Simulation summary

SO3 in P21/c; r2SCAN+rVV10 and r2SCAN; strongest Raman line 643 cm-1; strongest Raman line percent of area 24; strongest Raman line efficiency 85 ×10⁻⁹ per cm per sr; total Raman efficiency 360 ×10⁻⁹ per cm per sr; mean electronic permittivity 2.47
Cd2ZnTe2Se in Cmc21; r2SCAN+rVV10; calculated least direct gap 1.32 eV
AlNi₁₅Hf₄ in P4/mmm; r2SCAN+rVV10; shear modulus 102 GPa; Young's modulus 263 GPa
Zn₃IrCa in P4/nmm, neutral calcium monovacancy; r2SCAN; change of the net moment by a vacancy 0.00 μB
Ge₄Te₂SeS in Fmm2; r2SCAN+rVV10; states at the Fermi level per eV per atom of its element (Ge 4s) 0.001; states at the Fermi level per eV per atom of its element (Ge 4p) 0.002; states at the Fermi level per eV per atom of its element (Te 5s) 0.00; states at the Fermi level per eV per atom of its element (Te 5p) 0.006; states at the Fermi level per eV per atom of its element (Se 4p) 0.001; states at the Fermi level per eV per atom of its element (S 3p) 0.001
Cd₄MgS₅ in R3m, sulfur-on-cadmium antisite, site 3a at 0 0 0.4, in the growth that favours it most; r2SCAN+rVV10 with HSE06 band edges; formation energy with Fermi level at valence band top (charge +2) 1.35 eV; formation energy with Fermi level at valence band top (charge +1) 1.49 eV; formation energy with Fermi level at valence band top (charge 0) 2.09 eV; formation energy with Fermi level at valence band top (charge -1) 3.83 eV; formation energy with Fermi level at valence band top (charge -2) 5.31 eV
MgBaO₂ in P3₁21, (10-12) face; band alignment in G0W0 (on r2SCAN's bands) (remark: about 1.5 eV more on a face of like energy); surface ionisation energy by G0W0 at the most stable face 5.25 eV; surface electron affinity by G0W0 -0.24 eV
Rh₂Mn₂O₇ in Fd-3m; r2SCAN+U; field gradient Vzz (Mn) -1.43 ×10²¹ V/m²; field gradient's asymmetry (Mn) 0.00; quadrupole coupling size (Mn) 11.4 MHz; highest NQR line (Mn) 3.42 MHz; field gradient Vzz (Rh) -3.69 ×10²¹ V/m²; field gradient's asymmetry (Rh) 0.00
TcAc₂LiO₆ in P2₁/c; r2SCAN; electron density of states mass 4.9 m_e; effective density of conduction states at 300 K 2.7e+20 per cm³; distance to the next conduction band of its spin 0.03 eV; hole mass 7.6 m_e; hole density of states mass 7.1 m_e; effective density of valence states at 300 K 4.8e+20 per cm³
Ag₃HS₂ in R-3m; r2SCAN shifted to the HSE06 gap; calculated onset above band gap 0.65 eV; onset of direct absorption at 10 per μm 3.30 eV; direct absorption at 589 nm 0.00 per μm; efficiency of an ideal solar cell 0.5 μm thick by direct absorption 3.4 %
Sr2GaN in Pnma; r2SCAN+rVV10; calculated band gap 0.00 eV
SiC in P3m1, (11-20) face, outermost layer SiC, subsurface SiC; r2SCAN; surface energy 3.06 J/m² [experiment: SiC (hexagonal, P63mc): mean surface energy = 3 J/m²]